Computed values

Q: What does r2SCAN give for V$_\text{O}^{0}$ (site 3 of 3) in BiGaO$_3$ (Pmc2$_1$) (30-atom supercell, referenced to the pure elements)?
A: The formation energy is 4.2 eV.

Task: estimate the r2SCAN result for a neutral O vacancy in NaNd(SO4)2 (P-1) (site 2i at 0.25 0.25 0.62, O-rich).
Answer: formation energy 3.0 eV

Task: estimate the r2SCAN result for V$_\text{N}^{0}$ in CHfN$_3$Zr$_3$ (Pm-3m) (nitrogen-rich environment).
Answer: formation energy 3.7 eV

Task: estimate the r2SCAN result for V$_\text{Sn}^{0}$ (5-fold site) in Au$_2$CuSn$_4$ (C2/m) (28-atom supercell, referenced to the pure elements).
Answer: formation energy 1.2 eV

Task: estimate the LDA result for N$_\text{i}^{0}$ in Au$_5$SbSi (P4/mmm) (28-atom supercell, referenced to the pure elements) (remark: doubtful: it includes the strain energy of another functional's geometry).
Answer: formation energy 1.6 eV

Task: estimate the r2SCAN result for V$_\text{P}^{0}$ in allabogdanite (Fe$_2$P) (phosphorus-rich environment).
Answer: formation energy 2.3 eV

Q: What does r2SCAN+rVV10 give for V$_\text{Sn}^{0}$ (site 3 of 3) in ordered SnS$_{0.2}$Te$_{0.8}$ (C2/m) (30-atom supercell, referenced to the pure elements) (remark: doubtful: the cells may differ in a second way, such as a distortion that only some of them made, so their differences needn't come from the stated change)?
A: The formation energy is 0.4 eV.

Task: estimate the LDA result for a neutral Au-on-Zn antisite in Y4Au3Zn (P4/mmm) (32-atom cell, from the pure elements) (remark: doubtful: it includes the strain energy of another functional's geometry).
Answer: formation energy -1.1 eV